Simulation summary

* HgOsCl6 in C2/c: r2SCAN+rVV10 cell volume V (Z = 4) 833.3 Å³, volume per atom 26.04 Å³